Calculated properties

LuRu (No. 221) / DFT-r2SCAN / volume of the unit cell (Z = 1) 36.34 Å³
Cd3SbCl3 (Pm) / DFT-PBEsol / volume of the unit cell (7 atoms) 234.6 Å³
Rb2In4O7 (P-31m) / DFT-r2SCAN / volume of the unit cell (Z = 1) 203.6 Å³
As3Ga4N (No. 156) / PET-OMat-S (machine-learned potential) / volume of the unit cell (8 atoms) 165.5 Å³ / volume per atom 20.68 Å³
C4Ta2TiV (No. 10) / PET-OMAD-S (machine-learned potential) / volume of the unit cell (Z = 1) 81.20 Å³
CsNa2O6RbZr2 (No. 38) / MACE-MPA-0 (machine-learned potential) / volume of the unit cell (24 atoms) 434.1 Å³
GeSSe9Si4 (No. 8) / r2SCAN+D3(BJ) / volume of the unit cell 644.6 Å³ / number of formula units Z 2
AlSc2 (No. 194) / CHGNet 0.3.0 (machine-learned potential) / volume of the unit cell (Z = 2) 127.4 Å³ / volume per atom 21.24 Å³
C3Ti4 (No. 166) / SevenNet-l3i5 (machine-learned potential) / volume of the unit cell (hexagonal axes, Z = 3) 244.2 Å³
lithium metaarsenite (No. 156) / r2SCAN+D3(BJ) / volume of the unit cell (Z = 1) 51.37 Å³ / volume per atom 12.84 Å³
L12 trinickel silicide / GFN1-xTB (tight binding) / volume of the unit cell 50.63 Å³ / number of formula units Z 1
Tl2ZnF4 (I4/mmm) / DFT-HSE06 / volume of the unit cell 246.1 Å³ / number of atoms in the cell 14 / volume per atom 17.58 Å³
BaCl4Fr2 (No. 139) / DFT-r2SCAN / volume of the unit cell (Z = 2) 634.2 Å³
H3O3V (No. 9) / DFT-r2SCAN / volume of the unit cell 210.8 Å³ / number of formula units Z 4
Sc4SiC2Bi (P-6m2) / DFT-r2SCAN / volume of the unit cell (Z = 1) 141.0 Å³
antiperovskite AuCa3N / DFT-r2SCAN / volume of the unit cell (Z = 1) 111.0 Å³